Formula & Space group & Functional & Remark & Energy liberated by reaction with solid H2O [eV per molecule] \\
\hline
Al$_{2}$Ca$_{3}$Cr$_{3}$O$_{12}$ & Ia$\bar{3}$d & r2SCAN+U & the crystal is unstable & 1.60 \\